DFT results

Task: estimate the r2SCAN result for Co6NiRh (Amm2).
Answer: volume of the unit cell 180.6 Å³ and number of atoms in the cell 16

Task: estimate the MS-PBEl result for MoRuRhSi (I4/mmm).
Answer: unit cell volume (Z = 4) 214.7 Å³ and volume per atom 13.42 Å³

Task: estimate the r2SCAN result for Li2Lu4YCu3 (P4/mmm).
Answer: unit-cell volume 211.1 Å³ and number of formula units Z 1

Q: What does PET-OMat-S (machine-learned potential) give for L11 CoPt (R-3m)?
A: The cell volume V (hexagonal axes) is 81.47 Å³ and the number of atoms in the cell is 6.

Task: estimate the PBEsol result for La2PtO4 (I4/mmm).
Answer: volume of the unit cell 207.0 Å³ and number of formula units Z 2

Q: What does vdW-DF2 give for AgLi2IrH6 (P-3m1)?
A: The volume of the conventional unit cell is 116.6 Å³ and the number of atoms in the cell is 10.

Task: estimate the r2SCAN result for PdSn (Pnma).
Answer: unit cell volume 155.6 Å³ and number of formula units Z 4

Q: What does r2SCAN+rVV10 give for LuPbBi (P4/nmm)?
A: The unit cell volume (6 atoms) is 171.9 Å³ and the volume per atom is 28.65 Å³.

Q: What does MS1 give for Sc4S (R-3m)?
A: The unit cell volume (hexagonal axes, 15 atoms) is 348.1 Å³.

Task: estimate the MACE-MPA-0 (machine-learned potential) result for La2SbTe3 (P4/nmm).
Answer: volume of the unit cell (12 atoms) 383.4 Å³

Task: estimate the HISS result for Ti2HfNbC4 (P4mm).
Answer: volume of the conventional unit cell 86.61 Å³ and number of atoms in the cell 8

Task: estimate the PBEsol result for MgAg2GeTe4 (I-4).
Answer: unit cell volume (Z = 2) 494.4 Å³